K2NaGaAs2 in Ibam / r²SCAN and r²SCAN+rVV10 / ε∞ 6.46 / ionic part of the relative permittivity 5.01 / index of refraction (n) 2.54 / double refraction 0.427 / electronic zero-frequency reflectivity R(0) 0.189 / αe 24.8 Å³ per formula unit
TlP2IO8 in C2/m / r²SCAN with spin–orbit coupling / r2SCAN band gap with spin-orbit coupling 2.59 eV
CsSmO2 in P6_3/mmc, at a temperature of 300 K / DFT (r2SCAN) / phonon thermal conductivity (κph) 6.1 W m⁻¹ K⁻¹ / phonon thermal conductivity of the isotopically pure crystal 6.1 W m⁻¹ K⁻¹ / polycrystalline lattice thermal conductivity (100 nm grain size) 4.5 W m⁻¹ K⁻¹ / lattice contribution to the thermal diffusivity 3.2 mm²/s / ρc_v 1.90 MJ/(m³ K) / heat-capacity-weighted phonon–phonon linewidth in per cent of frequency 2.5
ErO(OH) in P21/m / DFT (r2SCAN) / effective mass of electrons 0.46 m_e
NiGePoO in P4/nmm / r²SCAN with spin–orbit coupling / magnetocrystalline energy 0.45 meV per magnetic atom
ScAsS3 in Pnma, Se dopant on an As site (Se_As), growth conditions most conducive to defect formation / r²SCAN+rVV10 with HSE06 band edges / ΔEf(q = +1) with the Fermi energy at the VBM 0.36 eV / ΔEf(q = 0) with the Fermi energy at the VBM 0.95 eV / ΔEf(q = -1) with the Fermi energy at the VBM 1.98 eV
Sr3Sc(BO3)3 in R-3, at a temperature of 300 K / DFT (r2SCAN) / median phonon mean free path for heat conduction 14 nm / median phonon group velocity (heat-carrying modes) 3.1 km/s / thermal-conductivity-weighted median phonon lifetime 4.6 ps
NaSeO2F in P2_1/m / HSE06+BSE / lowest direct exciton binding energy 3.251 eV / energy of the lowest optically active exciton 2.727 eV
ScZr2Co9 in R-3m / DFT (r2SCAN) / Co–Co nearest-neighbor distance 2.38 angstrom / nearest-neighbour bond length d(Zr–Co) 2.77 angstrom / nearest-neighbour bond length d(Sc–Co) 2.79 angstrom
Pm6ZnSi2S14 in P3 / DFT (r2SCAN) / in-plane (ab) electron effective mass 1.1 m_e / c-axis electron effective mass 0.60 m_e
Y2Ru3Si in P63/mmc / DFT (r2SCAN) / ε2^inter(3 eV) 15 / ε2^inter(5 eV) 7.7
C3H9N9O in P2_1 / r²SCAN+rVV10 / mean Bader basin volume V_Bader of C 4.5 Å³ / mean Bader basin volume V_Bader of H 2.8 Å³ / mean Bader basin volume V_Bader of O 16.6 Å³ / mean Bader basin volume V_Bader of N 14.4 Å³
Cd4Te3S in Pmm2, Li dopant on a Cd site (Li_Cd), 1b site (0, 0.5, 0.06), under growth conditions most favorable to the defect / r²SCAN+rVV10 with HSE06 band edges / formation energy (EF = Eg/2) 0.28 eV
B11 TiAg, at a temperature of 300 K / DFT (r2SCAN) (remark: metallic, and in good metals electrons carry most of the heat; the lattice part leaves out scattering by electrons, so may be too high) / κe (Wiedemann–Franz, 300 K) 71 W m⁻¹ K⁻¹ / phonon thermal conductivity (κph) 8.3 W m⁻¹ K⁻¹ / phonon thermal conductivity of the isotopically pure crystal 8.6 W m⁻¹ K⁻¹ / polycrystalline lattice thermal conductivity (100 nm grain size) 7.1 W m⁻¹ K⁻¹ / lattice contribution to the thermal diffusivity 3.7 mm²/s / ρc_v 2.28 MJ/(m³ K) / heat-capacity-weighted phonon–phonon linewidth in per cent of frequency 1.2
Rb3Au3Sb2(01-15) in R-3m, top layer half a plane of Au, then Sb / r²SCAN+rVV10 / calculated band gap energy at the crystal face 0.20 eV
Sc4SeS4 in C2/m / DFT (r2SCAN) / unscreened plasma frequency 3.40 eV / RMS Fermi velocity 4.54 ×10⁵ m/s / electrical resistivity times electron MFP 20.2 ×10⁻¹⁶ Ω m² / smallest principal plasma frequency 3.04 eV / largest intraband plasma frequency 3.82 eV / product of bulk resistivity and mean free path (ρ0λ) along the optimal axis 15.9 ×10⁻¹⁶ Ω m²
MoAu5 in P-62m / EAM (force field) / lowest zone-center optical phonon frequency (negative if imaginary) 49.54 cm^-1
palladium(110) on a lanthanum oxytelluride (103) substrate, fit 2 / r²SCAN+rVV10 (remark: this method failed a lab check: work of separation) / work of separation (WoS) 1.86 J/m²
K3CuCd2F9 in C2/m / DFT (r2SCAN) / effective mass of holes in the b direction 1.6 m_e / effective mass of holes in a direction inclined at 19° to [10−1] 4.2 m_e
NaIn2MoF8 in C2/m / r²SCAN+U / average Bader charge of Na 0.91 e / average Bader charge of In 1.56 e / average Bader charge of Mo 2.16 e / average Bader charge of F -0.77 e
YGeSe in I4/mmm / DFT (r2SCAN) / Vzz(Y) 3.03 ×10²¹ V/m² / EFG asymmetry parameter η at the Y site 0.00 / Vzz(Ge) -14.9 ×10²¹ V/m² / EFG asymmetry parameter η at the Ge site 0.35 / modulus of the germanium nuclear quadrupole coupling e²Qq/h 70.6 MHz / highest zero-field quadrupole resonance frequency of the Ge nuclei 11.7 MHz
Y2Ru5Al9 in I4/mmm / DFT (r2SCAN) / electronic DOS at the Fermi energy 0.16 per eV per atom
YbAl2 in Fd-3m / DFT-PBE / average volume per atom 20 Å^3/atom
ZrTe3 in P4/nmm / DFT-PBEsol / enthalpy of formation -0.4 eV/atom
AgCd2AlO4 in I-42m, In dopant on a Cd site (In_Cd), chemical potentials set by the host's decomposition products / r²SCAN with HSE06 band edges / ΔEf(q = +1) with the Fermi energy at the VBM -0.95 eV / ΔEf(q = 0) with the Fermi energy at the VBM 0.39 eV
CrFe5Al6 in Cmmm / DFT (r2SCAN) / nearest-neighbour bond length d(Fe–Al) 2.59 angstrom / nearest-neighbour bond length d(Cr–Al) 2.62 angstrom
Ga2SiTe in I-42d / perturbation theory (r²SCAN) / high-frequency dielectric constant used as input to AMSET 12.2
Mg2(PO4)(OH) in Pnma / DFT (r2SCAN) / average phonon frequency of the Mg atoms 328 cm^-1 / average phonon frequency of the H atoms 1683 cm^-1 / average phonon frequency of the P atoms 659 cm^-1 / average phonon frequency of the O atoms 502 cm^-1
Hf3TiO8 in I-42m, Nb dopant on a Hf site (Nb_Hf), Wyck. 4d, x/a = 0, y/b = 0.5, z/c = 0.25 / DD-RSH-CAM / E(+1/0) - E_VBM 4.17 eV / E_CBM - E(+1/0) 2.11 eV / E(0/−1) - E_VBM 4.72 eV / E_CBM - E(0/−1) 1.56 eV
RhPtGaAl in P4mm / DFT (r2SCAN) / real dielectric function ε1(633 nm) -4.3 / imaginary part of the relative permittivity at 633 nm 9.0
Ti3Ag in Pm-3n / DFT (r2SCAN) / ε2^inter(0.5 eV) 84 / ε2^inter(0.75 eV) 66 / ε2^inter(1 eV) 48 / ε2^inter(1.25 eV) 47 / ε2^inter(1.5 eV) 46 / ε2^inter(2 eV) 19
MoCoIr2 in Amm2 / DFT (r2SCAN) / average volume per atom 14 Å^3/atom